Calculated properties

AlSe (aluminum monoselenide) (P63/mmc, hexagonal) / Boltzmann equation in r2SCAN+rVV10 / share of the lattice thermal conductivity that is tunnelling between modes at 300 K by the Boltzmann equation in r2SCAN: 0.16 % / ratio of the lattice thermal conductivity in r2SCAN with dispersion forces at 300 K in the best direction to that in the worst: 18.4 / lattice thermal conductivity in its worst direction at 300 K by the Boltzmann equation in r2SCAN: 1.83 W/(m K) / mean width of the phonons, as a share of their frequency, in r2SCAN with dispersion forces at 300 K: 0.6 % / mean lattice thermal conductivity at 300 K by the Boltzmann equation in r2SCAN: 23.05 W/(m K)
CaMgCu2 (R-3m, rhombohedral) / DFT (r2SCAN) / electrons per atom (filled shells, Cu 3d): 9.9 / band centre from the Fermi level (filled shells, Cu 3d): -3.09 eV
glassy Si0.77K0.14Mg0.09O1.7 / r2SCAN+rVV10 (remark: a learned potential made the glass; the cells have voids) / density: 2.36 g/cm³
Zr3Ni2PtZn3 (P-62m, hexagonal) / DFT (r2SCAN) / shear modulus: 50.8 GPa / Young's modulus: 137 GPa / Poisson ratio: 0.35 / density: 8.96 g/cm³ / hydrostatic bulk modulus: 147 GPa / universal anisotropy index: 0.87
GdCu2 (Imma, orthorhombic) / DFT (r2SCAN) / bulk modulus: 84 GPa
Hg2ZnTe3 (Cc, monoclinic) / r2SCAN+rVV10 shifted to the HSE06 gap / refractive index at 589 nm (at 33° from a): 3.64 / refractive index at 589 nm (along b): 3.68 / refractive index at 589 nm (at 52° from c): 3.74
Li2NbAsO6 (R-3) / r2SCANh / calculated band gap: 4.05 eV
InGaZnO4 (IGZO) (P2/m, monoclinic), In-site Sn complexed with a missing In atom (Sn(In)–v(In)), an ordered alloy / hybrid DFT (HSE06) (remark: the host may rearrange around Sn_In–v_In(+1); the host may rearrange around v_In(0)) / binding energy (positive if they attract) (Sn_In(+1) + v_In(0) → Sn_In–v_In(+1)): 0.24 eV
Sc2Cu2Zn15 (R-3m) / DFT (r2SCAN) / unscreened plasma energy of free electrons: 4.13 eV / least unscreened plasma energy over polarisations: 3.88 eV / lowest plasmon: 12.87 eV / plasmonic quality −ε1/ε2 at 633 nm: 0.07 / sunlight absorbed by an opaque piece: 36 % / daylight through a 10 nm film: 24 %
Ge2TeS2 (Cc) / r2SCAN and r2SCAN+rVV10 / largest Pockels coefficient: 20.1 pm/V / largest n3r: 390 pm/V / largest n3r over the permittivity along the field: 37.3 pm/V
LaPtAl3 (I4mm, tetragonal), (110) facet / DFT (r2SCAN) / work function: 3.80 eV
TiRh3 on diamond(001) / DFT (r2SCAN) / interface energy: 3.65 J/m²
HfSn3S5Se3 (Pm), sheet, 2 layers / rVV10 / surface electron affinity: 5.94 eV
Cs2C2O4 (caesium oxalate) (P21/c, monoclinic) / r2SCAN shifted to the HSE06 gap / refractive index at long wavelengths: 1.60 / electronic permittivity: 2.55 / refractive index at 589 nm: 1.61 / birefringence at long wavelengths: 0.022 / birefringence at 589 nm: 0.024 / Abbe number: 55
I-42d CuAlTe2(110) on I-42d CdSnP2(110), fit 3 / hybrid DFT (HSE06) (remark: this method missed its lab check) / valence offset (film less substrate): 0.36 eV / conduction offset (film less substrate): 1.26 eV
CaNi4As3 (Pnma, orthorhombic) / DFT (r2SCAN) / density: 6.70 g/cm³ / energy above competing phases: 27 meV/atom / cohesive energy: 4.20 eV/atom / states at Fermi level: 0.62 per eV per atom
AgCd2GaO4 (I-42m) / DFT (r2SCAN) / shear modulus: 17.2 GPa / Young's modulus: 48.8 GPa / Poisson ratio: 0.42 / density: 6.53 g/cm³ / hydrostatic bulk modulus: 95.7 GPa / universal anisotropy index: 2.1
MgTa2Ir2 (P4/mbm, tetragonal) / DFT (r2SCAN) / volume: 17.3 Å³ per atom
MgIr2B2 (I4/mmm) / DFT (r2SCAN) / reflectance (450 nm): 54 % / reflectance (550 nm): 53 % / reflectance (633 nm): 48 % / reflectance (650 nm): 48 %
BaP (Pbca) / r2SCAN+rVV10 shifted to the HSE06 gap / refractive index at 589 nm (along a): 3.64 / refractive index at 589 nm (along b): 3.55 / refractive index at 589 nm (along c): 3.80
Pd12Sn3As (P4/mmm, tetragonal) / DFT (r2SCAN) / formation energy: -0.42 eV per atom
C5H4CuN3O (Pnma) / r2SCAN+rVV10 / elastic constant (C11): 25.8 GPa / elastic constant (C12): 14.1 GPa / elastic constant (C13): 15.1 GPa / elastic constant (C22): 30.1 GPa / elastic constant (C23): 21.3 GPa / elastic constant (C33): 31.6 GPa
Sc2TiS4 (Cmmm, orthorhombic), on the lattice of Sc2HfS4 / WC / density of states within about 0.2 eV of the Fermi level: 0.594 states/eV per atom / spin polarisation near the Fermi level: 34.23 % / largest spin moment on one atom: 0.521 μB
η-Ti3Zn3O / DFT (r2SCAN) / plasma energy: 2.1 eV / root mean square Fermi speed: 0.17 ×10⁶ m/s / states of both spins at Fermi level: 0.76 per eV per atom / electron phonon coupling lambda: 0.58 / transport electron phonon coupling: 0.58 / phonon energy below which half of the transport coupling lies: 23 meV